DFT results

Task: estimate the r2SCAN result for GaIrTa (space group P$\bar{6}$2m, #189).
Answer: interband ε2 (0.5 eV) 10, interband ε2 (0.75 eV) 22, interband ε2 (1 eV) 17, interband ε2 (1.25 eV) 15, interband ε2 (1.5 eV) 19 and interband ε2 (2 eV) 22

Q: What does r2SCAN give for Zr2FeAu (space group P4/mmm)?
A: The interband ε2 (3 eV) is 12 and the interband ε2 (5 eV) is 9.2.

Q: What does r2SCAN give for Lu2Ni3Si5 (space group Ibam)?
A: The interband ε2 (0.5 eV) is 60, the interband ε2 (0.75 eV) is 46, the interband ε2 (1 eV) is 36, the interband ε2 (1.25 eV) is 27, the interband ε2 (1.5 eV) is 21 and the interband ε2 (2 eV) is 17.

Q: What does r2SCAN give for Y2Co3Al (space group P63/mmc)?
A: The interband ε2 (3 eV) is 13 and the interband ε2 (5 eV) is 6.1.

Q: What does r2SCAN give for Ba2Pd4ZnSn3 (space group P-4m2)?
A: The interband ε2 (3 eV) is 6.3 and the interband ε2 (5 eV) is 5.4.

Task: estimate the r2SCAN result for CuRh$_{4}$Zn$_{3}$ (space group I4/mmm, #139).
Answer: interband ε2 (3 eV) 12 and interband ε2 (5 eV) 5.0

Q: What does r²SCAN+rVV10 give for AuBa$_{2}$Bi$_{4}$Pd$_{3}$ (space group P$\bar{4}$m2, #115)?
A: The interband ε2 (0.5 eV) is 65, the interband ε2 (0.75 eV) is 45, the interband ε2 (1 eV) is 29, the interband ε2 (1.25 eV) is 21, the interband ε2 (1.5 eV) is 13 and the interband ε2 (2 eV) is 10.

Task: estimate the r2SCAN result for GaHfIrSc (space group P4mm, #99).
Answer: interband ε2 (3 eV) 13 and interband ε2 (5 eV) 14

Q: What does r2SCAN give for Ca2CuAu3Zn4 (space group P-4m2)?
A: The interband ε2 (0.5 eV) is 115, the interband ε2 (0.75 eV) is 65, the interband ε2 (1 eV) is 40, the interband ε2 (1.25 eV) is 25, the interband ε2 (1.5 eV) is 20 and the interband ε2 (2 eV) is 9.1.

Task: estimate the r2SCAN result for CuIrRuSi (space group F$\bar{4}$3m, #216).
Answer: interband ε2 (3 eV) 13 and interband ε2 (5 eV) 8.9

Task: estimate the r2SCAN result for B$_{4}$RuSc (space group Pbam, #55).
Answer: interband ε2 (3 eV) 16 and interband ε2 (5 eV) 9.2

Task: estimate the r2SCAN result for Au$_{4}$CaSi (space group Cmcm, #63).
Answer: interband ε2 (0.5 eV) 85, interband ε2 (0.75 eV) 71, interband ε2 (1 eV) 49, interband ε2 (1.25 eV) 35, interband ε2 (1.5 eV) 26 and interband ε2 (2 eV) 14

Task: estimate the r2SCAN result for Hf$_{2}$MnSi$_{2}$ (space group P4/mbm, #127).
Answer: interband ε2 (0.5 eV) 38, interband ε2 (0.75 eV) 33, interband ε2 (1 eV) 29, interband ε2 (1.25 eV) 31, interband ε2 (1.5 eV) 25 and interband ε2 (2 eV) 19

Q: What does r2SCAN give for IrLaPt (space group Imma, #74)?
A: The interband ε2 (3 eV) is 16 and the interband ε2 (5 eV) is 8.9.

Task: estimate the r²SCAN+rVV10 result for Ca$_{6}$PtRh (space group Amm2, #38).
Answer: interband ε2 (3 eV) 5.0 and interband ε2 (5 eV) 3.0

Task: estimate the r2SCAN result for Ga$_{5}$Lu$_{3}$Ni (space group P$\bar{6}$2m, #189).
Answer: interband ε2 (3 eV) 20 and interband ε2 (5 eV) 8.5

Task: estimate the r2SCAN result for Pt$_{2}$Ti$_{2}$Zn (space group P4/mbm, #127).
Answer: interband ε2 (0.5 eV) 77, interband ε2 (0.75 eV) 59, interband ε2 (1 eV) 40, interband ε2 (1.25 eV) 27, interband ε2 (1.5 eV) 29 and interband ε2 (2 eV) 24

Task: estimate the r2SCAN result for AgAuZn4 (space group C2/m).
Answer: interband ε2 (3 eV) 13 and interband ε2 (5 eV) 3.1

Task: estimate the r2SCAN result for CaPd3Zn2 (space group P6/mmm).
Answer: interband ε2 (0.5 eV) 19, interband ε2 (0.75 eV) 9.1, interband ε2 (1 eV) 11, interband ε2 (1.25 eV) 30, interband ε2 (1.5 eV) 23 and interband ε2 (2 eV) 19

Q: What does r2SCAN give for Ca12Zn6Ga (space group Im-3)?
A: The interband ε2 (3 eV) is 4.5 and the interband ε2 (5 eV) is 3.0.

Q: What does r²SCAN+rVV10 give for La$_{2}$Se$_{4}$SrY (space group P2/m, #10)?
A: The interband ε2 (0.5 eV) is 26, the interband ε2 (0.75 eV) is 5.9, the interband ε2 (1 eV) is 2.3, the interband ε2 (1.25 eV) is 1.7, the interband ε2 (1.5 eV) is 1.8 and the interband ε2 (2 eV) is 2.8.

Q: What does r2SCAN give for PdPt$_{4}$Zr (space group Cmcm, #63)?
A: The interband ε2 (3 eV) is 21 and the interband ε2 (5 eV) is 8.7.

Q: What does r2SCAN give for As$_{3}$Cu$_{4}$SbSr$_{2}$ (space group P$\bar{4}$m2, #115)?
A: The interband ε2 (3 eV) is 15 and the interband ε2 (5 eV) is 7.8.

Task: estimate the r2SCAN result for B$_{4}$Ir$_{3}$La$_{2}$Ru$_{2}$ (space group Fmmm, #69).
Answer: interband ε2 (3 eV) 14 and interband ε2 (5 eV) 9.7